Computed values

r2SCAN meta-GGA gives Y3Ru2Ag (P4/mmm) a n(Y 4d) per atom summed over filled states of 2.1, a centroid of the occupied Y 4d PDOS (EF = 0) of -1.87 eV, a n(Ru 4d) per atom summed over filled states of 7.5, a centroid of the occupied Ru 4d PDOS (EF = 0) of -1.62 eV, a n(Ag 4d) per atom summed over filled states of 9.8 and a centroid of the occupied Ag 4d PDOS (EF = 0) of -5.21 eV.

r2SCAN+rVV10 predicts that TlYIn2Cl6 (P21/c) has a n(In 5p) per atom summed over filled states of 0.8, a n(Cl 3p) per atom summed over filled states of 5.4 and an occupied Cl 3p band centre relative to the VBM of -2.67 eV.

r2SCAN meta-GGA gives Cu2AgPS4 (I-42m, #121) a n(Ag 4d) per atom summed over filled states of 9.8, an occupied Ag 4d band centre relative to the VBM of -3.63 eV, a n(Cu 3d) per atom summed over filled states of 9.8, an occupied Cu 3d band centre relative to the VBM of -1.82 eV, a n(P 3p) per atom summed over filled states of 2.8 and a n(S 3p) per atom summed over filled states of 4.7.

r2SCAN meta-GGA gives intermetallic CoNiCuGa (F-43m, #216) a n(Co 3d) per atom summed over filled states of 7.8, a centroid of the occupied Co 3d PDOS (EF = 0) of -2.36 eV, a n(Ni 3d) per atom summed over filled states of 8.9, a centroid of the occupied Ni 3d PDOS (EF = 0) of -1.91 eV, a n(Cu 3d) per atom summed over filled states of 9.7 and a centroid of the occupied Cu 3d PDOS (EF = 0) of -3.22 eV.

r2SCAN meta-GGA predicts that LaGaC (lanthanum gallium carbide) (C2/m, #12) has a n(La 5d) per atom summed over filled states of 1.9, a centroid of the occupied La 5d PDOS (EF = 0) of -2.73 eV, a n(La 4f) per atom summed over filled states of 0.1, a centroid of the occupied La 4f PDOS (EF = 0) of -2.33 eV, a n(Ga 4s) per atom summed over filled states of 1.0 and a centroid of the occupied Ga 4s PDOS (EF = 0) of -6.81 eV.

r2SCAN meta-GGA gives CeB4 (P4/mbm) a n(Ce 5d) per atom summed over filled states of 2.1, a centroid of the occupied Ce 5d PDOS (EF = 0) of -3.91 eV, a n(Ce 4f) per atom summed over filled states of 1.1, a centroid of the occupied Ce 4f PDOS (EF = 0) of -0.88 eV, a n(B 2p) per atom summed over filled states of 2.3 and a centroid of the occupied B 2p PDOS (EF = 0) of -4.87 eV.

r2SCAN meta-GGA predicts that Ba2PbCeO6 (barium lead cerium oxide) (P2_1/c, #14) has a n(Ce 5d) per atom summed over filled states of 1.6, an occupied Ce 5d band centre relative to the VBM of -2.28 eV, a n(Ce 4f) per atom summed over filled states of 0.9, an occupied Ce 4f band centre relative to the VBM of -1.04 eV, a n(O 2p) per atom summed over filled states of 5.0 and an occupied O 2p band centre relative to the VBM of -1.42 eV.

r2SCAN meta-GGA gives CdBi2GeO6 (Pbcn, #60) a n(Bi 6s) per atom summed over filled states of 1.7, an occupied Bi 6s band centre relative to the VBM of -8.20 eV, a n(Bi 6p) per atom summed over filled states of 1.4, an occupied Bi 6p band centre relative to the VBM of -3.45 eV, a n(Cd 4d) per atom summed over filled states of 9.9 and an occupied Cd 4d band centre relative to the VBM of -6.47 eV.

r2SCAN+U gives Cs3NpF6 (cesium neptunium fluoride) (C2/m, #12) a n(Cs 5p) per atom summed over filled states of 5.9, an occupied Cs 5p band centre relative to the VBM of -9.63 eV, a n(Np 6d) per atom summed over filled states of 1.0, an occupied Np 6d band centre relative to the VBM of -6.11 eV, a n(Np 5f) per atom summed over filled states of 4.2 and an occupied Np 5f band centre relative to the VBM of -0.26 eV.

r2SCAN meta-GGA gives intermetallic TaCo4Pd (F-43m, #216) a n(Ta 5d) per atom summed over filled states of 4.1, a centroid of the occupied Ta 5d PDOS (EF = 0) of -2.91 eV, a n(Co 3d) per atom summed over filled states of 7.7, a centroid of the occupied Co 3d PDOS (EF = 0) of -2.98 eV, a n(Pd 4d) per atom summed over filled states of 9.2 and a centroid of the occupied Pd 4d PDOS (EF = 0) of -3.59 eV.

r2SCAN meta-GGA predicts that intermetallic Ta2RhAu (I4/mmm, #139) has a n(Ta 5d) per atom summed over filled states of 4.0, a centroid of the occupied Ta 5d PDOS (EF = 0) of -2.54 eV, a n(Rh 4d) per atom summed over filled states of 8.3, a centroid of the occupied Rh 4d PDOS (EF = 0) of -3.02 eV, a n(Au 5d) per atom summed over filled states of 9.4 and a centroid of the occupied Au 5d PDOS (EF = 0) of -5.98 eV.

r2SCAN+U predicts that VWF6 (vanadium tungsten fluoride) (R-3, #148) has a n(V 3d) per atom summed over filled states of 3.3, an occupied V 3d band centre relative to the VBM of -0.95 eV, a n(W 5d) per atom summed over filled states of 3.4, an occupied W 5d band centre relative to the VBM of -5.00 eV, a n(F 2p) per atom summed over filled states of 5.6 and an occupied F 2p band centre relative to the VBM of -6.51 eV.

r2SCAN meta-GGA gives La2Rh4Sn3 (Cmce) a n(La 5d) per atom summed over filled states of 2.1, a centroid of the occupied La 5d PDOS (EF = 0) of -2.76 eV, a n(La 4f) per atom summed over filled states of 0.2, a centroid of the occupied La 4f PDOS (EF = 0) of -1.98 eV, a n(Rh 4d) per atom summed over filled states of 8.4 and a centroid of the occupied Rh 4d PDOS (EF = 0) of -2.49 eV.

r2SCAN+rVV10 gives NbNi2Se3 (niobium nickel selenide) (P2_1/m, #11) a n(Ni 3d) per atom summed over filled states of 8.8, a centroid of the occupied Ni 3d PDOS (EF = 0) of -1.91 eV, a n(Nb 4d) per atom summed over filled states of 4.2, a centroid of the occupied Nb 4d PDOS (EF = 0) of -3.16 eV, a n(Se 4p) per atom summed over filled states of 4.4 and a centroid of the occupied Se 4p PDOS (EF = 0) of -3.85 eV.

r2SCAN meta-GGA predicts that intermetallic InGa5Al (P4/mmm, #123) has a n(In 5s) per atom summed over filled states of 1.1, a centroid of the occupied In 5s PDOS (EF = 0) of -4.87 eV, a n(In 5p) per atom summed over filled states of 1.7, a centroid of the occupied In 5p PDOS (EF = 0) of -3.78 eV, a n(Ga 4s) per atom summed over filled states of 1.2 and a centroid of the occupied Ga 4s PDOS (EF = 0) of -5.50 eV.

r2SCAN meta-GGA predicts that Pb2BaIF5 (P4/nmm, #129) has a n(Ba 5p) per atom summed over filled states of 6.0, an occupied Ba 5p band centre relative to the VBM of -10.87 eV, a n(Pb 6s) per atom summed over filled states of 1.9, an occupied Pb 6s band centre relative to the VBM of -5.66 eV, a n(Pb 6p) per atom summed over filled states of 0.9 and an occupied Pb 6p band centre relative to the VBM of -3.58 eV.